DFT results

According to r2SCAN with HSE06 band edges, O-site N (N_O) in zircon-type O4ScV (in the growth limit that most favours this defect) (remark: further charges may be stable) has a formation energy with Fermi level at valence band top (charge +1) of 1.72 eV, a formation energy with Fermi level at valence band top (charge 0) of 3.65 eV and a formation energy with Fermi level at valence band top (charge -1) of 5.62 eV.

At the r2SCAN shifted to the HSE06 gap level, barium niobium tungsten nitride (Ba2NbWN5) (Cmc21) shows a refractive index at 589 nm (along a) of 2.85, a refractive index at 589 nm (along b) of 2.72 and a refractive index at 589 nm (along c) of 2.48.